First-principles data

Task: estimate the r2SCAN+rVV10 shifted to the HSE06 gap result for K2PdICl3 (Amm2).
Answer: theoretical onset above band gap 0.95 eV, onset of direct absorption at 10 per μm 3.24 eV, direct absorption at 589 nm 0.012 per μm and efficiency of an ideal solar cell 0.5 μm thick by direct absorption 5.2 %

Q: What does r2SCAN+rVV10 shifted to the HSE06 gap give for C12H9ClMnN8 (P-1)?
A: The theoretical onset above band gap is 0.23 eV, the onset of direct absorption at 10 per μm is 3.58 eV, the direct absorption at 589 nm is 2.4 per μm and the efficiency of an ideal solar cell 0.5 μm thick by direct absorption is 12.2 %.

Task: estimate the r2SCAN shifted to the HSE06 gap result for Ca2RhH5 (I4mm).
Answer: theoretical onset above band gap 0.00 eV, onset of direct absorption at 10 per μm 1.77 eV, direct absorption at 589 nm 17 per μm and efficiency of an ideal solar cell 0.5 μm thick by direct absorption 32.6 %

Q: What does r2SCAN shifted to the HSE06 gap give for La3YCu2O8 (P4mm)?
A: The theoretical onset above band gap is 0.87 eV, the onset of direct absorption at 10 per μm is 3.11 eV, the direct absorption at 589 nm is 0.00 per μm and the efficiency of an ideal solar cell 0.5 μm thick by direct absorption is 3.4 %.

Task: estimate the r2SCAN+U shifted to the HSE06 gap result for TiVMoO6 (P42nm).
Answer: theoretical onset above band gap 0.05 eV, onset of direct absorption at 10 per μm 1.81 eV, direct absorption at 589 nm 6.4 per μm and efficiency of an ideal solar cell 0.5 μm thick by direct absorption 27.5 %

Q: What does r2SCAN shifted to the HSE06 gap give for K2CaCd2O4 (C2/m)?
A: The theoretical onset above band gap is 0.14 eV, the onset of direct absorption at 10 per μm is 3.69 eV, the direct absorption at 589 nm is 0.00 per μm and the efficiency of an ideal solar cell 0.5 μm thick by direct absorption is 7.7 %.

Q: What does r2SCAN+rVV10 shifted to the HSE06 gap give for CeSe2I2 (C2/m)?
A: The theoretical onset above band gap is 0.11 eV, the onset of direct absorption at 10 per μm is 1.84 eV, the direct absorption at 589 nm is 19 per μm and the efficiency of an ideal solar cell 0.5 μm thick by direct absorption is 27.6 %.

Task: estimate the r2SCAN shifted to the HSE06 gap result for Th3AmO8 (R-3m).
Answer: theoretical onset above band gap 0.47 eV, onset of direct absorption at 10 per μm 5.33 eV, direct absorption at 589 nm 0.00 per μm and efficiency of an ideal solar cell 0.5 μm thick by direct absorption 4.5 %

Task: estimate the r2SCAN+rVV10 shifted to the HSE06 gap result for RbInSb (C2/m).
Answer: theoretical onset above band gap 0.28 eV, onset of direct absorption at 10 per μm 1.65 eV, direct absorption at 589 nm 26 per μm and efficiency of an ideal solar cell 0.5 μm thick by direct absorption 10.6 %

Task: estimate the r2SCAN shifted to the HSE06 gap result for Eu2AlH7 (C2/c).
Answer: theoretical onset above band gap 0.07 eV, onset of direct absorption at 10 per μm 2.24 eV, direct absorption at 589 nm 2.9 per μm and efficiency of an ideal solar cell 0.5 μm thick by direct absorption 20.1 %

Q: What does r2SCAN shifted to the HSE06 gap give for PtGe3P2 (P1)?
A: The theoretical onset above band gap is 0.54 eV, the onset of direct absorption at 10 per μm is 1.54 eV, the direct absorption at 589 nm is 34 per μm and the efficiency of an ideal solar cell 0.5 μm thick by direct absorption is 8.1 %.

Q: What does r2SCAN shifted to the HSE06 gap give for iron diarsenide (FeAs2) (Pnnm)?
A: The theoretical onset above band gap is 0.43 eV, the onset of direct absorption at 10 per μm is 2.07 eV, the direct absorption at 589 nm is 13 per μm and the efficiency of an ideal solar cell 0.5 μm thick by direct absorption is 19.4 %.

Q: What does r2SCAN shifted to the HSE06 gap give for Y2PaMoO8 (Cmmm)?
A: The theoretical onset above band gap is 0.58 eV, the onset of direct absorption at 10 per μm is 4.33 eV, the direct absorption at 589 nm is 0.00 per μm and the efficiency of an ideal solar cell 0.5 μm thick by direct absorption is 6.5 %.

Task: estimate the r2SCAN+rVV10 shifted to the HSE06 gap result for Sr4SnI4 (C2/m).
Answer: theoretical onset above band gap 0.12 eV, onset of direct absorption at 10 per μm 1.95 eV, direct absorption at 589 nm 18 per μm and efficiency of an ideal solar cell 0.5 μm thick by direct absorption 19.6 %

Task: estimate the r2SCAN shifted to the HSE06 gap result for KPuO2 (R-3m).
Answer: theoretical onset above band gap 0.08 eV, onset of direct absorption at 10 per μm 2.08 eV, direct absorption at 589 nm 13 per μm and efficiency of an ideal solar cell 0.5 μm thick by direct absorption 27.4 %

Q: What does r2SCAN shifted to the HSE06 gap give for CdPdPt2O6 (Cmmm)?
A: The theoretical onset above band gap is 0.25 eV, the onset of direct absorption at 10 per μm is 2.74 eV, the direct absorption at 589 nm is 0.13 per μm and the efficiency of an ideal solar cell 0.5 μm thick by direct absorption is 14.3 %.

Q: What does r2SCAN+rVV10 shifted to the HSE06 gap give for C13H14CuN2O6 (P-1)?
A: The theoretical onset above band gap is 0.00 eV, the onset of direct absorption at 10 per μm is 2.57 eV, the direct absorption at 589 nm is 0.00 per μm and the efficiency of an ideal solar cell 0.5 μm thick by direct absorption is 14.6 %.

Q: What does r2SCAN+rVV10 shifted to the HSE06 gap give for Sr2AgCl6 (P2_1/c)?
A: The theoretical onset above band gap is 0.18 eV, the onset of direct absorption at 10 per μm is 1.78 eV, the direct absorption at 589 nm is 0.00 per μm and the efficiency of an ideal solar cell 0.5 μm thick by direct absorption is 19.3 %.

Q: What does r2SCAN+rVV10 shifted to the HSE06 gap give for C30H18N4 (P-1)?
A: The theoretical onset above band gap is 0.01 eV, the onset of direct absorption at 10 per μm is 1.93 eV and the efficiency of an ideal solar cell 0.5 μm thick by direct absorption is 17.1 %.

Q: What does r2SCAN+rVV10 shifted to the HSE06 gap give for C15H13N3O5 (P-1)?
A: The theoretical onset above band gap is 0.02 eV, the onset of direct absorption at 10 per μm is 2.77 eV, the direct absorption at 589 nm is 0.00 per μm and the efficiency of an ideal solar cell 0.5 μm thick by direct absorption is 8.9 %.

Q: What does r2SCAN+U shifted to the HSE06 gap give for NiIrO4 (P2/c)?
A: The theoretical onset above band gap is 0.21 eV, the onset of direct absorption at 10 per μm is 1.57 eV, the direct absorption at 589 nm is 37 per μm and the efficiency of an ideal solar cell 0.5 μm thick by direct absorption is 25.7 %.

Task: estimate the r2SCAN+U shifted to the HSE06 gap result for YFeO4 (I4_1/amd).
Answer: theoretical onset above band gap 0.44 eV, onset of direct absorption at 10 per μm 2.10 eV, direct absorption at 589 nm 11 per μm and efficiency of an ideal solar cell 0.5 μm thick by direct absorption 16.7 %

Q: What does r2SCAN+rVV10 shifted to the HSE06 gap give for Cs2PdTeS (Imm2)?
A: The theoretical onset above band gap is 0.65 eV, the onset of direct absorption at 10 per μm is 2.63 eV, the direct absorption at 589 nm is 0.00 per μm and the efficiency of an ideal solar cell 0.5 μm thick by direct absorption is 8.9 %.

Task: estimate the r2SCAN+U shifted to the HSE06 gap result for BaYCuCoO5 (P4/nmm).
Answer: theoretical onset above band gap 0.34 eV, onset of direct absorption at 10 per μm 3.08 eV, direct absorption at 589 nm 0.00 per μm and efficiency of an ideal solar cell 0.5 μm thick by direct absorption 6.0 %